DFT results

crystal & space group & theory & result \\
\hline
Ba$_{2}$Se$_{6}$TiZr & Pmm2, orthorhombic & AM05 & cell volume V (10 atoms) 269.7 Å³ \\
As$_{4}$In$_{4}$SZn & R3m, rhombohedral & PET-OMAD-S (machine-learned potential) & cell volume (hexagonal axes, Z = 3) 799.6 Å³ \\
CO2 & Pa-3 & r2SCAN+rVV10 & volume of the unit cell (Z = 4) 161.2 Å³ \\
Hf$_{2}$N$_{3}$Nb & Immm, orthorhombic & DFT (PBEsol) & cell volume V 133.6 Å³; number of atoms in the cell 12 \\
In$_{3}$La$_{2}$Rh$_{4}$ & Cmce, orthorhombic & r2SCAN meta-GGA & unit-cell volume (36 atoms) 741.6 Å³ \\
CaCeO$_{7}$Zr$_{2}$ & Imma, orthorhombic & DFT (PBE) & unit cell volume 602.3 Å³; number of formula units Z 4; volume per atom 13.69 Å³ \\
CrCsH$_{2}$ & I$\bar{4}$2d, tetragonal & r2SCAN+rVV10 & conventional cell volume 304.2 Å³; number of formula units Z 4; volume per atom 19.01 Å³ \\
BaSrNiO4 & I4mm & r2SCAN+U & unit cell volume 194.2 Å³; number of atoms in the cell 14; volume per atom 13.87 Å³ \\